Simulation summary

At the r2SCAN+rVV10 level, a tetragonal CaO₂(001)/hexagonal GaN(101̄0) stack shows an interfacial work of separation of 0.88 J m⁻², a shortest interatomic distance across the interface of 2.46 Å and an interface dipole Δ of -0.69 eV.
According to r2SCAN+rVV10, C₁₃H₉N₅O₂ (P1̄) has a second-order elastic constant C11 of 22.4 GPa, a second-order elastic constant C12 of 8.3 GPa, a second-order elastic constant C13 of 14.5 GPa, a second-order elastic constant C22 of 19.6 GPa, a second-order elastic constant C23 of 2.6 GPa and a second-order elastic constant C33 of 61.3 GPa.
At the LDA level, zirconium(IV) telluride (R3̄m) shows a lowest zone-centre optic mode frequency (negative when imaginary) of 100.1 cm⁻¹.
At the r²SCAN level, CsNa(NH₂)₂ (P3₂21) shows a r2SCAN gap without SOC of 2.51 eV.
At the r²SCAN level, Ca2Mg3Ag (P63/mmc) shows an optical reflectivity R at 450 nm of 66 %, an optical reflectivity R at 550 nm of 82 %, an optical reflectivity R at 633 nm of 83 % and an optical reflectivity R at 650 nm of 83 %.
At the r²SCAN level, Cr₃AlB₄ (Pmmm) shows a ⟨ω_ph⟩ of 473 cm⁻¹, an equivalent Debye temperature for the first phonon frequency moment of 907 K, a max. phononic bandgap width of 60 cm⁻¹, a ZPVE of 87.9 meV/atom and a specific heat at constant volume at 298 K of 0.583 J/(g K).
According to r²SCAN, V12FeAl3 (Pmmm) has a net magnetization of 0.14 Bohr magnetons per atom.
According to r2SCAN+rVV10, C₁₀H₁₄F₆N₂O₄V₂ (P1̄) has a formation energy relative to the convex hull of 145 meV/atom, an atomization energy per atom of 4.85 eV atom⁻¹ and a crystallographic density D_x of 2.10 g/cm^3.
According to r2SCAN+U, AgNiIrF6 (P-31c) (at 600 K) has a κ_lat (a axis) of 1.4 W/m-K, a κ_L,b of 1.4 W/m-K and a κ_ph ∥ c of 0.56 W/m-K.
According to LDA, HfCu4Zn (F-43m) has a computed band-gap energy of 0.00 eV.
According to r2SCAN+rVV10 shifted to the HSE06 gap, C3H5N2O4PZn (P21/c) has a direct-transition absorption onset at α = 1 × 10⁴ cm⁻¹ of 6.13 eV, a computed blueshift of the absorption onset from the bandgap of 0.16 eV, a direct-transition absorption onset at α = 10 × 10⁴ cm⁻¹ of 6.17 eV, an α_dir(589 nm) of 0.00 per μm and a photovoltaic efficiency limit of a 0.5 μm film from direct optical transitions of 0.0 %.
According to r²SCAN, Mg₂Ir₃PtGe₄ (P4̄m2) has a ΔE_f of -0.39 eV atom⁻¹.